- a-W–Y–Al (68 at.% W, 20 at.% Y and 12 at.% Al): r²SCAN (remark: a learned potential made the glass; the alloy has partly unmixed; this method failed its lab check) total thermal conductivity at 300 K 4.57 W/(m K), electronic thermal conductivity at 300 K 4.12 W/(m K), vibrational thermal conductivity at 300 K 0.45 W/(m K)